Na3Y(BO3)2 (P21/c) / r2SCAN shifted to the HSE06 gap / refractive index at long wavelengths 1.61 / electronic permittivity 2.59 / refractive index at 589 nm 1.62 / birefringence at long wavelengths 0.029 / birefringence at 589 nm 0.030 / Abbe number 58
strontium iridium gallium germanide (Sr<sub>2</sub>Ir<sub>4</sub>Ga<sub>3</sub>Ge) (P-4m2, #115) / r2SCAN / elastic constant (C11) 176 GPa / elastic constant (C12) 80.5 GPa / elastic constant (C13) 108 GPa / elastic constant (C33) 169 GPa / elastic constant (C44) 42.3 GPa / elastic constant (C66) 37.7 GPa